With SevenNet-l3i5 (machine-learned potential), we obtain for Ruddlesden–Popper Zr2Ba3O7 a conventional cell volume of 400.0 Å³ and a number of formula units Z of 2.
Calculations on ZnPI (P2_1/m) with LDA yield a unit-cell volume (Z = 2) of 151.9 Å³.
With PBE0, we obtain for Ga4InN5 (Immm) a conventional cell volume (20 atoms) of 199.8 Å³ and a volume per atom of 9.991 Å³.
With r²SCAN, we obtain for PbSn4Se5 (I4/m) a conventional cell volume (Z = 2) of 555.0 Å³.
Calculations on NiK2TeO6 (P-3m1) with r2SCAN+U yield a unit cell volume of 151.9 Å³ and a number of atoms in the cell of 10.
With PBEsol, we obtain for Cu3Ag (Pmmm) a unit-cell volume (4 atoms) of 50.91 Å³.
Calculations on Mo2NiAs (C2/m) with r²SCAN yield a cell volume (32 atoms) of 447.4 Å³ and a volume per atom of 13.98 Å³.
With PBE, we obtain for cubic CdS (F-43m) a unit-cell volume of 208.8 Å³, a number of atoms in the cell of 8 and a volume per atom of 26.09 Å³.
Calculations on VNbLu2O8 (I-4) with BEEF-vdW yield a cell volume V (Z = 2) of 292.0 Å³ and a volume per atom of 12.17 Å³.
With r2SCAN+U, we obtain for CoNiKF6 (P2/m) a volume of the unit cell (9 atoms) of 121.0 Å³.
With r²SCAN, we obtain for Zr8Ir5RhCo2 (Cm) a unit-cell volume (32 atoms) of 569.8 Å³ and a volume per atom of 17.81 Å³.
Calculations on SnGa3CN3 (Pm) with mBEEF yield a volume of the unit cell (8 atoms) of 100.9 Å³ and a volume per atom of 12.62 Å³.
With PET-OMat-S+D3(BJ) (machine-learned potential), we obtain for IrCsTe2 (R-3m) a cell volume (hexagonal axes, Z = 3) of 362.4 Å³.
With r²SCAN, we obtain for Cu8Pd3NiSi4 (Immm) a volume of the conventional unit cell of 391.1 Å³, a number of formula units Z of 2 and a volume per atom of 12.22 Å³.
With r2SCAN, at 300 K with vibrations, we obtain for orthorhombic CoP a unit cell volume of 91.52 Å³ and a number of formula units Z of 4.
With r2SCAN+SOC, we obtain for MgGaZn2Li (I-4m2) a conventional cell volume (Z = 2) of 188.5 Å³.
Calculations on ZrSe5 (Cmcm) with vdW-DF2 yield a conventional cell volume (24 atoms) of 714.5 Å³.
With BLYP, we obtain for calcite CaCO3 (R-3c) a cell volume (hexagonal axes) of 388.8 Å³ and a number of atoms in the cell of 30.
Calculations on SnPbBa2O6 (P4/mmm) with r²SCAN yield a cell volume V (Z = 1) of 149.9 Å³.
Calculations on CrZrN2 (P-3m1) with MACE-MPA-0 (machine-learned potential) (remark: not the ground state) yield a cell volume V (4 atoms) of 43.15 Å³ and a volume per atom of 10.79 Å³.
With r2SCAN+U, we obtain for CeRbFr2Cl6 (Fm-3m) a cell volume (Z = 4) of 1600 Å³.
With PBEsol, we obtain for Au4Hf (Fmmm) (remark: doubtful: it relaxed to a cell whose proportions differ from the given one's by over 8%) a volume of the unit cell (Z = 4) of 352.9 Å³ and a volume per atom of 17.64 Å³.
With r²SCAN, we obtain for CoNi2Si (I4/mmm) a unit cell volume of 84.96 Å³ and a number of atoms in the cell of 8.
Calculations on MgB2C2 (Imm2) with r²SCAN yield a volume of the conventional unit cell of 94.00 Å³ and a number of formula units Z of 2.